Simulation summary

When LaNaOS [P4/nmm] is calculated with GGA-PBEsol, the cell volume V is 154.9 Å³, the number of formula units Z is 2 and the volume per atom is 19.36 Å³.

When Na2BaMg(PO4)2 [P-3, no. 147] is calculated with r²SCAN, the unit cell volume (14 atoms) is 169.4 Å³ and the volume per atom is 12.10 Å³.

We ran r²SCAN on Li3CeAs2 [P-3m1, no. 164] and found that its volume of the conventional unit cell (Z = 1) is 113.0 Å³.

When Ba2RuTlO6 [Fm-3m, no. 225] is calculated with r²SCAN (remark: not the ground state), the unit cell volume is 579.8 Å³, the number of formula units Z is 4 and the volume per atom is 14.49 Å³.

We ran GGA-PBEsol on Zr2CrTiMn2 [Cmcm, no. 63] and found that its unit cell volume (24 atoms) is 359.7 Å³.

We ran GGA-PBEsol on titanium diantimonide [I4/mcm, no. 140] and found that its unit cell volume is 251.5 Å³ and its number of atoms in the cell is 12.

We ran MACE-MPA-0 (machine-learned potential) on Sn2GeSiO8 [I-4, no. 82] and found that its unit-cell volume is 249.8 Å³ and its number of atoms in the cell is 24.

When CoAgCuAl [I-4m2, no. 119] is calculated with PET-OMat-S (machine-learned potential), the unit cell volume (Z = 2) is 108.4 Å³.